Calculated properties

Within r2SCAN+rVV10, a-S0.55Si0.23Ge0.22 (remark: a learned potential made the glass) is found to have a gravimetric density of 2.562 g cm⁻³, a Young's modulus (Y) of 21.097 GPa, an average number of nearest neighbors per atom of 2.843, an average bond length d_avg of 2.249 Å and an energy of formation from the elements of -0.407 eV/atom.

Within r2SCAN meta-GGA, zircon-type lutetium arsenate is found to have a volumetric mass density of 6.91 g cm⁻³, an energy relative to the most stable decomposition products of -207 meV atom⁻¹ and a cohesive energy of 5.67 eV/atom.

Within r2SCAN+rVV10, karrooite (MgTi2O5) [Cmcm] is found to have a volumetric mass density of 3.69 g cm⁻³, an energy relative to the most stable decomposition products of 8 meV atom⁻¹ and a cohesive energy of 6.55 eV/atom. As measured, MgTi2O5 (Cmcm) has a density of 3.66 g/cm³ (theoretical full density).

Within r2SCAN+rVV10, amorphous Hf76Zr14Ti10 oxide (remark: a learned potential made the glass) is found to have a gravimetric density of 8.345 g cm⁻³, a Young's modulus (Y) of 137.659 GPa, an average number of nearest neighbors per cation of 6.317, an average bond length d_avg of 2.096 Å and an energy of formation from the elements of -3.670 eV/atom.